DFT results

r2SCAN+rVV10 predicts that InPS$_{4}$ (I$\bar{4}$) has a hydrostatic piezoelectric coefficient d$_{h}$ of 0.0 pC/N, a largest shear piezoelectric strain constant of 21.5 pC/N and a maximum thickness-shear mode (TSM) coupling k² of 2.7 %.